Calculated properties

According to PBEsol, Se2 Si1 (I-42d, #122) has an average linear thermal expansion coefficient at 300 K of 11.13 ×10⁻⁶ K⁻¹, a heat-capacity-weighted average of the mode Grüneisen parameters at 300 K of 0.500, a CP(T = 300 K) of 67.05 J/(mol K) and a S(298.15 K) of 99.81 J/(mol K). Measurements on Se2 Si1 (phase not stated) find a standard entropy of 94 J/(mol K) (298 K).